Calculations on La5In3S (space group P-1, no. 2) with DFT-r2SCAN yield an unscreened plasma frequency of 1.47 eV, a root mean square (RMS) electron velocity on the Fermi surface of 1.77 ×10⁵ m/s, a product of resistivity and mean free path of 43.5 ×10⁻¹⁶ Ω m², a minimum plasma frequency of 1.39 eV, a largest principal plasma frequency of 1.58 eV and a ρ × λ (best axis) of 38.4 ×10⁻¹⁶ Ω m².
Calculations on Ba6Mg15In8 (space group Fm-3m, no. 225) with DFT-r2SCAN yield a density of states at the Fermi energy of 0.50 per eV per atom.
Calculations on AgAu3In (space group P21/m, no. 11) with DFT-r2SCAN yield an average Bader charge of Ag of 0.19 e, an average Bader charge of Au of -0.33 e and an average Bader charge of In of 0.78 e.
With r2SCAN+rVV10 with HSE06 band edges, we obtain for HfSe3 on PtO2 (remark: this method failed a lab check: barrier for holes) a valence band step from HfSe3 to PtO2 of -2.357 eV.
Calculations on Ba8PtSi2O14 (space group C2/m) with DFT-r2SCAN (remark: without LO-TO splitting) yield a highest phonon wavenumber at q = 0 (without LO–TO splitting) of 923 cm⁻¹.
Calculations on LiSrAs (space group P4/nmm, no. 129) with DFT-PBEsol (remark: doubtful) yield an average high-frequency dielectric constant of 9.629 and a long-wavelength index of refraction (isotropic average) of 3.103.
With DFT-r2SCAN, we obtain for Tb2Ni6ZnAl8Si (space group Cmmm, no. 65) a room-temperature resistivity of 13.4 micro-ohm cm.
With DFT-r2SCAN, we obtain for Cd2OSe (space group I-42d, no. 122) (absolute temperature 300 K) a single-grain lattice thermal conductivity κl (a axis, 100 nm grain) of 2.1 W/m-K, an intragrain lattice thermal conductivity along b for a grain size of 100 nm of 2.1 W/m-K and a lattice thermal conductivity along the c axis within a single 100 nm grain of 1.9 W/m-K.
With DFT-HSE06, we obtain for Mn4CrF10 (space group R-3m, no. 166) a calculated bandgap of 2.93 eV.
Calculations on BaNiZnBr6 (space group P312, no. 149) with RS-DDH yield a largest local spin magnetic moment μ_spin of 1.622 μB.
Calculations on C10H12CuN8S2 (space group P21/c) with r2SCAN+rVV10 yield a magnetic moment on the copper atom of 0.67 μB.
Calculations on Ni2Co7 (space group Immm, no. 71) (+2% (100) biaxial strain) with N12 yield a DOS within ~0.2 eV of EF of 1.171 states/eV per atom, a near-EF spin polarization of -76.02 % and a largest local spin magnetic moment μ_spin of 1.620 μB.